DFT results

Compound, Symmetry, System, Theory, Longest distance from V to its first shell of neighbours [Å]
TaVGa2, Amm2, +1.6% biaxial strain in the (001) plane, DFT-r2SCAN, 3.372